Simulation summary

We ran r²SCAN+rVV10 on YZn12 (space group I4/mmm) and found that its magnetic moment is 0.00 μB/formula unit.
When RaSiO3 (space group No. 15) is calculated with DFT-r2SCAN, the magnetic moment is 0.00 μB/formula unit.